First-principles data

Calculations on Y2TaNbSe8 (C2) with r2SCAN yield a ΔE_f of -1.3 eV per atom.